Q: What does LDA give for niobium monophosphide [No. 187]?
A: The cell volume (Z = 1) is 30.61 Å³ and the volume per atom is 15.31 Å³.

Q: What does r2SCAN give for YSc3Sb4 [No. 65]?
A: The cell volume is 426.6 Å³ and the number of formula units Z is 2.